formula, space group, system, functional, remark, result
MoRu3 intermetallic, P-6m2, "(10-11)-oriented surface, Mo-terminated, with Ru beneath", r²SCAN, -, vacuum work function 4.62 eV
Ta0.25Nb0.75, Im-3m, substitutionally disordered alloy, r²SCAN, -, alloy mixing energy E_mix -2.1 meV per atom; Ω (regular solution model) -0.011 eV per shared site; theoretical density 10.58 g/cm^3; relative excess volume V^E/V_Vegard 0.1 %
Rb2HgNpBr6 (rubidium mercury neptunium bromide), R3, -, r²SCAN+U, -, energy above hull (E_hull) 120 meV per atom; theoretical density 3.98 g/cm^3
"I41/amd LuVO4(110) on P42/mnm SnO2(100), fit 2", -, -, r²SCAN+rVV10, -, interfacial work of separation 2.18 J m⁻²; smallest cross-interface atomic separation 1.91 angstrom; interfacial dipole shift -0.857 eV
LaAuAl6 intermetallic, P4/mmm, -, r²SCAN-L, -, "near-Fermi-level density of states (DOS, window half-width ≈ 0.4 eV) 0.307 states/eV per atom"
RuCuSn, P4/nmm, -, r²SCAN, -, theoretical density 10.22 g/cm^3; average nearest-neighbor distance 2.637 angstrom; a 3.257 angstrom; c lattice constant 8.684 angstrom; average nearest-neighbor distance at the 14-coordinate Sn site 2.900 angstrom
V7W6 intermetallic, R-3m, -, r²SCAN, -, imaginary dielectric function ε2 (interband only) at 3 eV 23; imaginary dielectric function ε2 (interband only) at 5 eV 24
SmPtP (samarium platinum phosphide), P-6m2, -, r²SCAN, -, average partial charge on samarium by Bader partitioning 1.75 e; average partial charge on platinum by Bader partitioning -1.06 e; average partial charge on phosphorus by Bader partitioning -0.69 e
AlCu2BS4, Aem2, -, SevenNet-0 (machine-learned potential), -, ΔHf -0.54 eV/atom
Ag2CuAl intermetallic, P4/mmm, -, EAM (force field), -, c44 56.27 GPa; νH 0.351; polycrystalline longitudinal sound velocity 4.687 km s⁻¹; polycrystalline shear wave velocity 2.244 km s⁻¹; θD^el 299.5 K
antifluorite dimagnesium germanide, -, electrons in the conduction band, r²SCAN+SOC, "The undoped crystal's own electrons and holes change the coefficient by 10 μV/K or more up to 10¹⁹ per cm³ at 600 K and up to 10¹⁹ at 900 K, and the second set's often at heavier doping and lower temperature too. Those values hang on the gap, and on giving electrons and holes the same relaxation time. r2SCAN usually makes a gap too narrow. HSE06 gives these bands a gap of 0.44 eV", maximum power factor per unit relaxation time (PF/τ) at 300 K 7.3 ×10¹⁰ W/(m K² s); maximum power factor per unit relaxation time (PF/τ) at 600 K 29 ×10¹⁰ W/(m K² s); maximum power factor per unit relaxation time (PF/τ) at 900 K 65 ×10¹⁰ W/(m K² s)
HfGe2O6, C2/c, -, r²SCAN, without LO-TO splitting, highest phonon wavenumber at q = 0 (without LO–TO splitting) 980 1/cm